* MoCoRu2 [P4/mmm]: r2SCAN + SOC magnetocrystalline anisotropy energy per unit volume 0.35 MJ/m³, magnetocrystalline energy 0.12 meV per magnetic atom
* GaTeSiAs, freestanding sheet: HSE06+D3 calculated Eg 1.96 eV